First-principles data

1. RuGdSi$_2$ (P2$_1$/m, #11): r2SCAN meta-GGA volume of the conventional unit cell (8 atoms) 142.7 Å³
2. Cu$_2$O$_5$S (C2/m, #12): r2SCAN+U volume of the conventional unit cell 381.8 Å³, number of atoms in the cell 32
3. CoCu$_2$HoRa$_2$O$_7$ (Pmmm, #47): r2SCAN+U volume of the conventional unit cell (Z = 1) 181.3 Å³, volume per atom 13.95 Å³
4. Cd4S2TeSe (I-4m2): optB88-vdW volume of the conventional unit cell 384.2 Å³, number of atoms in the cell 16
5. Co4GeSi (P-6m2): PET-OMat-S (machine-learned potential) volume of the conventional unit cell 66.86 Å³, number of atoms in the cell 6
6. ScCd$_2$CuS$_4$ (I-42m, #121): DFT (PBEsol) volume of the conventional unit cell 358.7 Å³, number of formula units Z 2, volume per atom 22.42 Å³
7. TlNi3S3 (P63/m): r2SCAN meta-GGA volume of the conventional unit cell (Z = 2) 259.8 Å³
8. rock-salt CaSe (Fm-3m): DFT (PBE) volume of the conventional unit cell (Z = 4) 212.3 Å³
9. Cu$_4$RbCsAs$_2$ (Pmm2, #25): MACE-MPA-0 (machine-learned potential) volume of the conventional unit cell 199.6 Å³, number of formula units Z 1
10. ZnSnTe$_2$ (R3m, #160): rev-vdW-DF2 volume of the conventional unit cell (hexagonal axes, 12 atoms) 397.1 Å³
11. beta′-AgZn (Pm-3m): PBE+D3 volume of the conventional unit cell (Z = 1) 31.31 Å³
12. CsNbBr3 (P-6m2): r2SCAN+rVV10 volume of the conventional unit cell 312.6 Å³, number of formula units Z 2
13. Y$_2$CaO (R-3m, #166): DFT (PBEsol) volume of the conventional unit cell (hexagonal axes) 287.3 Å³, number of formula units Z 3
14. Na4Be4AsP3 (Imm2): HSE06 hybrid DFT volume of the conventional unit cell 419.7 Å³, number of atoms in the cell 24
15. ScVB4 (Immm): r2SCAN meta-GGA volume of the conventional unit cell 105.2 Å³, number of atoms in the cell 12
16. gray tin (Sn): PET-MAD-S 1.6 (machine-learned potential) volume of the conventional unit cell (8 atoms) 285.0 Å³, volume per atom 35.63 Å³